Bi2YO4Cl (space group #123); HSE06; volume of the unit cell (Z = 1) 133.4 Å³
Lu4Ag3LiTe8 (space group #164); SCAN+rVV10; volume of the unit cell 433.9 Å³; number of atoms in the cell 16; volume per atom 27.12 Å³
MnTi8Ge2 (space group #71); r2SCAN; volume of the unit cell (Z = 2) 350.2 Å³
ScZnCsF6 (space group #149); PBEsol; volume of the unit cell 166.4 Å³; number of formula units Z 1